First-principles data

With r²SCAN, we obtain for NpB2C [R-3m] a density of 9.88 g/cm³.
With r²SCAN, we obtain for TlNa3F6 [P21/c] a density of 4.64 g/cm³, an energy above competing phases of 7 meV/atom and a cohesive energy of 3.67 eV/atom.
Calculations on PtVMn4C2 [Immm] with r²SCAN yield a density of 10.15 g/cm³, a mean distance to the nearest neighbour of 2.089 Å, a lattice constant a of 2.693 Å, a lattice constant b of 5.303 Å, a lattice constant c of 11.22 Å and a mean distance from V to its 2 nearest neighbours of 2.312 Å.
Calculations on Al2Ti6O [Fm-3m] with r²SCAN yield a density of 4.40 g/cm³, an energy above competing phases of 17 meV/atom and a cohesive energy of 5.14 eV/atom.
Calculations on amorphous silicon-nitrogen-oxygen (40 at.% Si, 40 at.% N and 20 at.% O) with r²SCAN+rVV10 (remark: a learned potential made the glass) yield a density of 2.85 g/cm³.
Calculations on FeTa2Te6 [C2/m] with r²SCAN+rVV10 yield a density of 8.40 g/cm³, a cohesive energy of 4.36 eV/atom and a states at Fermi level of 0.30 per eV per atom.
In experiments on CdAs2 (I4122), the density is 5.8 g/cm³ (tetragonal). With r²SCAN, we obtain for CdAs2 [I4122] a density of 5.71 g/cm³, an energy above competing phases of -31 meV/atom and a cohesive energy of 2.42 eV/atom.
With r²SCAN+rVV10, we obtain for amorphous Te0.65Sb0.35 (remark: a learned potential made the glass) a density of 5.898 g/cm³, a Young's modulus of 21.0 GPa, a mean coordination of 2.67 and a formation energy of 0.0105 eV/atom.
With r²SCAN+rVV10, we obtain for amorphous Si0.62B0.32Sr0.06O1.78 (remark: a learned potential made the glass) a density of 2.275 g/cm³, a Young's modulus of 46.122 GPa, a mean coordination of the cations of 3.816, a mean bond length of 1.650 Å and a formation energy of -2.852 eV/atom.
Experiment gives YSi2 (orthorhombic, distorted ThSi2 type, Imma) a density of 4.5 g/cm³. Calculations on YSi2 [Cmcm] with r²SCAN yield a density of 3.97 g/cm³, an energy above competing phases of 131 meV/atom, a cohesive energy of 5.00 eV/atom and a states at Fermi level of 0.44 per eV per atom.
With r²SCAN+rVV10, we obtain for amorphous Ta0.73Hf0.19La0.08O2.33 (remark: a learned potential made the glass) a density of 7.72 g/cm³.
Calculations on Ce2TiO6 [P-3m1] with GGA-PBEsol yield a density of 6.620 g/cm³, a mean distance to the nearest neighbour of 2.160 Å, a lattice constant a of 3.757 Å, a lattice constant c of 8.701 Å and a mean distance from the Ti site to its 8 nearest neighbours of 2.153 Å.
Calculations on Os4Cu3O12 [Im-3] with r²SCAN+U yield a density of 9.38 g/cm³, an energy above competing phases of 20 meV/atom and a states at Fermi level of 0.44 per eV per atom.
Calculations on amorphous Al0.61Si0.21Ti0.18O1.7 with r²SCAN+rVV10 (remark: a learned potential made the glass) yield a density of 3.073 g/cm³, a Young's modulus of 120.117 GPa, a mean coordination of the cations of 4.577, a mean bond length of 1.799 Å and a formation energy of -3.155 eV/atom.
Calculations on K5RbSi6B18 [Cm] with r²SCAN yield a density of 2.73 g/cm³, an energy above competing phases of 32 meV/atom and a cohesive energy of 4.90 eV/atom.
Calculations on amorphous silicon lanthanum oxynitride (Si0.66La0.34O1.198N0.421) with r²SCAN+rVV10 (remark: a learned potential made the glass) yield a density of 4.166 g/cm³, a Young's modulus of 95.710 GPa, a mean coordination of the cations of 5.044, a mean bond length of 2.080 Å and a formation energy of -2.750 eV/atom.
With r²SCAN, we obtain for Ba32Y15AgO48F16 [Cm] a density of 5.48 g/cm³, an energy above competing phases of 29 meV/atom and a cohesive energy of 5.88 eV/atom.
Calculations on Al6HgBa4O14 [I-42m] with r²SCAN yield a density of 4.25 g/cm³, an energy above competing phases of 52 meV/atom and a cohesive energy of 5.82 eV/atom.
With HSEsol, we obtain for Cu2AgSbTe4 [I-4] a density of 6.29 g/cm³ and an energy above competing phases of 28 meV/atom.
With r²SCAN, we obtain for Os6PtB7 [P-6m2] a density of 16.01 g/cm³, an energy above competing phases of 66 meV/atom, a cohesive energy of 7.18 eV/atom and a states at Fermi level of 0.24 per eV per atom.
With r²SCAN+rVV10, we obtain for Y2MoO6 [P-421m] a density of 5.28 g/cm³ and a cohesive energy of 6.76 eV/atom.
With r²SCAN+rVV10, we obtain for ScAg2SbO5 [Pnna] a density of 6.61 g/cm³, an energy above competing phases of 76 meV/atom and a cohesive energy of 4.79 eV/atom.
With r²SCAN, we obtain for MoZn2O5 [C2/m] a density of 4.61 g/cm³, an energy above competing phases of 38 meV/atom and a cohesive energy of 4.71 eV/atom.
With r²SCAN, we obtain for LuAl2LaO6 [P3m1] a density of 6.063 g/cm³, a mean distance to the nearest neighbour of 1.973 Å, a lattice constant a of 3.354 Å, a lattice constant c of 13.04 Å and a mean distance from the Al site to its first shell of neighbours of 2.209 Å.